Simulation summary

crystal & symmetry & case & functional & remark & shortest Tl–X distance (X in the first shell) [Å] & longest Tl–X distance (X = first-shell neighbor) [Å] \\
\hline
TlCu3O2 & P2 & at 20 GPa & DFT (r2SCAN) & doubtful: two programs disagree under PBEsol & 2.665 & 2.704 \\